According to HSEsol, SrCuScS3 (space group Cmcm) has a net magnetic moment of 0.00 μB/formula unit.